First-principles data

Mn2FeIr2CoAlGa [Pmm2], 1 + 1 superlattice / DFT-HSE06 (remark: doubtful: the cells may differ in a second way, such as a distortion that only some of them made, so their differences needn't come from the stated change) / density of states within about 0.4 eV of the Fermi energy: 0.302 states/eV per atom / spin polarization P close to the Fermi level: -11.15 %
MnP-type PdGe [Pnma], (011) surface / PET-MAD, on structures that it relaxed and DFT didn't (remark: on (011), next to Ge) / dissociative adsorption barrier of gas-phase H<sub>2</sub>O (MLIP, on MLIP-relaxed structures): 0.76 eV / MLIP activation barrier E<sub>a</sub> for dissociation of adsorbed H<sub>2</sub>O at MLIP-optimized geometries: 0.94 eV / E<sub>TS</sub> for H<sub>2</sub>O dissociation (relaxed and evaluated with an ML potential): 0.76 eV / E<sub>ads</sub>(dissociated H<sub>2</sub>O, adjacent fragments, MLIP//MLIP): -0.38 eV
MgIrAgAl [F-43m, No. 216] / DFT-r2SCAN / theoretical density: 9.618 g cm⁻³ / mean nearest-neighbour (NN) spacing: 2.701 angstrom / a: 6.237 angstrom / ⟨d<sub>NN</sub>⟩ (Ag site, 8-fold coordination): 2.701 angstrom
rock-salt TmAs(110) slab [Fm-3m, No. 225], thickness t = 6.1 Å / DFT (LDA) / net spin moment: 0.7 Bohr magnetons per atom
Li<sub>4</sub>CaP<sub>2</sub> [R-3m, No. 166] / DFT-r2SCAN / energy separation between the two highest valence bands: 0.00 eV
ordered Mg<sub>0.5</sub>Cd<sub>0.25</sub>Hg<sub>0.25</sub>Se(010) slab [Cm, No. 8], thickness t = 4.3 Å / DFT-HSE06 / mean nearest-neighbour (NN) spacing: 2.523 angstrom / film thickness measured between the outermost atomic centers: 2.769 angstrom / shortest interatomic contact: 2.496 angstrom
Zr<sub>3</sub>O [R-3c, No. 167] / DFT-PBEsol / calculated electronic band gap: 0.0 eV
Nb<sub>3</sub>Mn<sub>2</sub>C [P4<sub>1</sub>32, No. 213] / DFT-r2SCAN / bulk modulus B<sub>0</sub>: 167 GPa
lithium ruthenium fluoride (Li2RuF6) [No. 136] / r2SCAN and HSE06 / high-frequency dielectric constant: 2.45 / ionic dielectric constant: 4.05 / optical index n: 1.57 / birefringence: 0.037 / reflectivity below the band gap: 0.049 / electronic polarizability: 7.53 Å³ per formula unit
Ba<sub>3</sub>Pd<sub>2</sub>Au<sub>3</sub> [Cmcm, No. 63], wavelength: 633, thickness: 10 / PBEsol, for the best-conducting or the mean polarisation (remark: above a zero of ε1 at 1.53 eV that is too damped to count) / lowest plasmon energy for the electric field along the most conductive direction or averaged over directions: 7.85 eV
Ta<sub>2</sub>Pd [I4/mmm, No. 139] / PBEsol+DMFT / highest long-lived on-site d-electron moment in the paramagnetic (PM) phase: 0.015 μB / largest unscreened (instantaneous) d-shell local moment: 0.798 μB / quasiparticle mass renormalization: 1.003
LaBiO2Se [P21/m] / DFT-HSE06 / calculated direct band gap: 3.37 eV / calculated band gap in the presence of spin-orbit coupling: 2.69 eV / calculated direct gap E<sub>g</sub>,dir with spin-orbit coupling included: 2.82 eV